Simulation summary

| Crystal | Symmetry | Case | expt. | Functional | Remark | Result |
|---|---|---|---|---|---|---|
| BaCoV2O8 | P-3 | at 300 K | - | r²SCAN+U | - | heat-carrier mean free path (median) 9.5 nm; median group velocity v$_{g}$ of the heat carriers 2.4 km s⁻¹; median lifetime of heat-carrying phonons 4.3 ps |
| Sc$_{2}$ZnGeN$_{4}$ | I-4 | - | - | HSE06 hybrid DFT | without LO-TO splitting | highest Γ-point phonon frequency 715 cm⁻¹ |
| Tl$_{2}$MnIn$_{2}$Cl$_{6}$ | C2/m | - | - | HSE06 hybrid DFT | - | calculated minimum direct energy gap 2.54 eV; calculated electronic band gap E$_{g}$ with SOC included 2.47 eV |
| Zr$_{3}$TaC$_{4}$ | Cmmm | - | - | BLYP | - | E$_{form}$ -0.95 eV atom⁻¹ |
| Cu2BS3 | Cmc21 | - | - | HSE06 hybrid DFT | - | calculated band-gap energy 0.00 eV |
| Ba$_{3}$As$_{2}$P$_{4}$O$_{16}$ | C2/c | interstitial As (As$_{i}$), Δμ at the growth limit of lowest defect ΔH$_{f}$ | - | r²SCAN with HSE06 band edges | further charges may be stable | formation energy (E$_{F}$ = E$_{g}$/2) 3.31 eV |
| MnCo$_{3}$N | Pm-3m | - | - | r2SCAN meta-GGA | - | mean atoms-in-molecules (AIM) basin volume for Mn 11.5 Å3; mean atoms-in-molecules (AIM) basin volume for Co 11.1 Å3; mean atoms-in-molecules (AIM) basin volume for N 7.8 Å3 |
| Ba$_{7}$In$_{2}$Se$_{6}$F$_{8}$ | C2/m | - | - | r2SCAN meta-GGA | - | compression modulus 42 GPa |
| ZnO | P63mc | Cl on O's site, site 2b at 1/3 2/3 0.29, in the growth that favours it most | - | r²SCAN with HSE06 band edges | further charges may be stable | formation energy at the VBM for charge state +1 -1.54 eV |
| HfZrGe | P-62m | - | - | r2SCAN meta-GGA | metallic, and in good metals electrons carry most of the heat | ratio of bulk modulus to shear modulus 1.64; speed of longitudinal sound waves 5.06 km s⁻¹; transverse wave speed c$_{T}$ 2.94 km s⁻¹; v$_{m}$ 3.26 km s⁻¹; T$_{D}$ 358 K; minimum lattice thermal conductivity κ$_{min}$ 0.83 W/(m K) |
| RbCuMnTe$_{2}$ | I-4m2 | - | - | r²SCAN+rVV10 | - | separation of the two highest valence bands in the VBM spin channel 0.29 eV |
| Li$_{2}$LaAlO$_{4}$ | I-42m | - | - | DFT-LDA | - | V/N 10.8 Å³ per atom |
| Nb5GeSb2 | I4/mcm | (111) surface | - | r²SCAN+rVV10 | - | workfunction 4.16 eV |
| In7NAs6 | R3m | - | - | SevenNet-l3i5 (machine-learned potential) | - | E$_{form}$ -0.10 eV atom⁻¹ |
| BiGaF$_{6}$ | R-3 | - | - | GAM | - | calculated E$_{g}$ (direct) 5.264 eV |
| Fe/InAlAs$_{2}$(110) interface | - | - | - | r²SCAN with HSE06 band edges | this method failed a lab check: a barrier's change between two contacts on one III–V crystal; this method failed a lab check: a barrier's change between two nitrides or other such compounds on Si or Ge | n-type Schottky barrier 0.386 eV; p-type Schottky barrier 0.974 eV |
| cubic Hf3N4 | I-43d | - | - | r²SCAN with spin–orbit coupling | - | Seebeck coefficient S (undoped, DOS scattering, 600 K) -773 uV/K; Seebeck coefficient S (undoped, DOS scattering, 900 K) -557 uV/K |
| tetragonal NbP(001)/hexagonal GaN(10-10) junction | - | - | - | r²SCAN+rVV10 | - | shortest nearest-neighbour distance across the interface 2.08 Å |
| Sr$_{2}$Bi$_{2}$O$_{5}$ | Ima2 | - | - | r²SCAN shifted to the HSE06 gap with spin–orbit coupling | - | calculated absorption threshold measured from the band-gap energy 0.10 eV; absorption threshold for vertical transitions at α = 10 μm⁻¹ 3.11 eV; direct absorption coefficient at 589 nm 0.00 per μm; η$_{max}$ of an ideal 0.5 μm thick solar cell (direct transitions only) 15.9 % |
| FeAu$_{2}$ScO$_{6}$ | C2/c | - | - | r²SCAN+U shifted to the HSE06 gap | - | RI at 589 nm (9° from the c axis) 2.23; refractive index at 589 nm nearly parallel to a* 2.82; n (E ∥ b, λ = 589 nm) 2.90 |
| Cs2LiVO4 | Cmc21 | electrons | - | r²SCAN with spin–orbit coupling | The electrons are so heavy that they may hop rather than move in bands, which the calculation assumes | 900 K Seebeck coefficient when doped to 1e+18 carriers per cubic centimeter -829 uV/K; 900 K Seebeck coefficient when doped to 1e+19 carriers per cubic centimeter -630 uV/K; 900 K Seebeck coefficient when doped to 1e+20 carriers per cubic centimeter -432 uV/K; 900 K Seebeck coefficient when doped to 1e+21 carriers per cubic centimeter -232 uV/K |
| LiHF2 | R-3m | - | refractive index 1.408 (at 589 nm, greatest principal value) | r²SCAN shifted to the HSE06 gap | - | n$_{o}$(589 nm) 1.33; refractive index along the c axis at 589 nm 1.42 |
| Sr$_{3}$BN$_{3}$ | P4/mmm | substitutional C on the N site (C$_{N}$), Wyckoff position 2g (0, 0, 0.34) | - | HSE06 hybrid DFT | - | (0/−1) defect level above the top of the valence band 0.03 eV; (0/−1) defect level below the bottom of the conduction band 1.30 eV |
| Rh7IrPt4 | P-3m1 | - | - | r2SCAN meta-GGA | - | Drude plasma frequency 7.21 eV; rms band velocity at the Fermi level 4.45 ×10⁵ m/s; resistivity–mean free path product (ρλ) 4.61 ×10⁻¹⁶ Ω m²; plasma frequency along the direction where it is lowest 5.59 eV; ħω_p (max) 7.90 eV; ρλ product along the best axis 3.88 ×10⁻¹⁶ Ω m² |